Calculated properties

## VTe2 (C2/m)
r2SCAN+rVV10 results
remark: has imaginary modes
phonon ω_min (imaginary modes negative): -97 cm⁻¹
maximum phonon wavenumber: 278 cm⁻¹

## MgTiIr2 (P4/mmm)
DFT-r2SCAN results
ΔEf: -0.85 eV/atom

## Na2SbF5 (P212121)
DFT-r2SCAN results
pressure coefficient of the band gap dE_g/dP: -7.5 meV/GPa
computed volumetric deformation potential of the energy gap: 0.16 eV
computed rate of change of the minimum vertical gap with the natural logarithm of volume: 0.21 eV
modulus of hydrostatic compression: 21.1 GPa

## Pt3TeSe5 (P3m1)
rVV10 results
lowest ω_opt(Γ) (< 0 if imaginary): 28.09 cm⁻¹